DFT results

## AgPt$_2$Y (I4/mmm, no. 139)
DFT-PBEsol results
lowest optical phonon at the zone centre (negative if imaginary): 109.3 cm⁻¹
resistivity from phonons at 300 K (in the basal plane): 9.182 μΩ cm
resistivity from phonons at 300 K (along c): 8.963 μΩ cm
electron-phonon coupling constant λ: 0.167
electrons' mean free path at 300 K: 18.94 nm

## Zn$_2$Hg$_2$CdSe$_5$ (I$\bar{4}$m2, no. 119), +2% biaxial strain in the (001) plane
CAM-B3LYP results
computed band gap: 3.18 eV

## amorphous Zr$_{18.18}$Al$_{18.18}$O$_{63.64}$, point defect O$_{i}$, mean over sites
DFT-HSE06 results
remark: this method missed its lab check; a learned potential made the glass
vertical level above valence band (charge +1 to 0): 3.20 eV
vertical level below conduction band (charge +1 to 0): 2.02 eV
vertical level above valence band (charge -1 to -2): 3.62 eV
vertical level below conduction band (charge -1 to -2): 1.65 eV
vertical level above valence band (charge -2 to -1): 0.44 eV
vertical level below conduction band (charge -2 to -1): 4.79 eV

## C18H13N3O3 (P-1)
r²SCAN+rVV10 results
energy of formation: -0.04 eV/atom

## TiAg$_2$Se$_3$ (Imm2, no. 44)
MACE-MPA-0 (machine-learned potential) results
volume: 27.3 Å³/atom

## C$_{10}$H$_6$Cl$_6$HgN$_2$ (P$\bar{4}$b2, no. 117)
r²SCAN+rVV10 results
shear modulus: 3.5 GPa
Young's modulus: 9.7 GPa
Poisson ratio: 0.39
density: 2.55 g/cm³
hydrostatic bulk modulus: 14.1 GPa
universal anisotropy index: 5.4

## GaCr$_2$N (P6$_3$/mmc, no. 194)
DFT-r2SCAN results
unscreened plasma energy of free electrons: 2.01 eV
lowest plasmon: 13.58 eV
sunlight absorbed by an opaque piece: 49 %
daylight through a 10 nm film: 25 %
mean interband ε2 from 800 to 2500 nm: 24

## AgPt$_2$Ca$_3$ (Cmmm, no. 65)
DFT-r2SCAN results
field gradient Vzz (Ag): -1.19 ×10²¹ V/m²

## OsHBrCl$_6$ (P1, no. 1)
r²SCAN+rVV10 results
electron mass within layers: 2.7 m_e
electron density of states mass: 4.5 m_e
effective density of conduction states at 300 K: 2.4e+20 per cm³
distance to the next conduction band of its spin: 0.34 eV
hole mass: 3.1 m_e
hole mass within layers: 2.1 m_e

## AgAu2In (P4/mmm)
DFT-PBEsol results
bulk modulus: 126 GPa

## Al$_3$Fe$_2$Mn (P4/mmm, no. 123)
DFT-r2SCAN results
remark: doubtful: it relaxed to a cell whose proportions differ from the given one's by over 8%
volume: 13.1 Å³/atom

## CaZrS$_3$O$_{12}$ (R3c, no. 161), point defect H$_{i}$, in the growth that favours it most
r²SCAN with HSE06 band edges results
formation energy with Fermi level in mid gap: 0.76 eV

## Ir$_3$Ge$_4$ (C2/m, no. 12), (001) slab
DFT-r2SCAN results
surface energy: 1.29 J/m2

## AgC$_4$NH$_3$I (P$\bar{1}$, no. 2)
r²SCAN+rVV10 results
gap slope with pressure: -85.8 meV/GPa
computed gap slope with log volume: 1.18 eV
computed least direct gap slope with log volume: -0.31 eV
hydrostatic bulk modulus: 13.8 GPa

## Pd$_3$Rb$_2$S$_4$ (Fmmm, no. 69), at 600 K
DFT-r2SCAN results
median speed (heat carriers along the worst direction): 1.0 km/s
median lifetime (heat carriers along the worst direction): 5.4 ps

## PtPdLaSi$_2$ (P4/nmm, no. 129)
DFT-r2SCAN results
states at the Fermi level per eV per atom of its element (La 5d): 0.67
states at the Fermi level per eV per atom of its element (La 4f): 0.084
states at the Fermi level per eV per atom of its element (Pd 4d): 0.34
states at the Fermi level per eV per atom of its element (Pt 5d): 0.18
states at the Fermi level per eV per atom of its element (Si 3p): 0.41